Calculated properties

With DFT (r2SCAN), we obtain for monoclinic Sr₂LaSbO₆ (space group P2₁/c) a r2SCAN BTE coherent share of κ_lat at room temperature of 18 %, a ratio of the largest to the smallest principal lattice thermal conductivity at room temperature calculated with r2SCAN of 1.2, a r2SCAN phonon thermal conductivity κ_ph in the direction of poorest heat conduction at room temperature of 2.10 W/(m·K), a r2SCAN average phonon linewidth-to-frequency ratio at room temperature of 3.3 %, a lattice thermal conductivity along the most conductive direction at room temperature (BTE, r2SCAN) of 2.49 W/(m·K) and a Λ at κ_cum/κ_L = 0.5 (r2SCAN phonon BTE, 300 K) of 21.2 nm.